Within r2SCAN, Ba2SrAu3O6 (C2/m) is found to have a D_calc of 6.583 g/cm³, a mean nearest-neighbor separation of 2.088 Å, a unit-cell parameter a of 7.128 Å, a unit-cell parameter b of 12.34 Å, a c of 6.471 Å and a conventional-cell β of 111.6 degrees.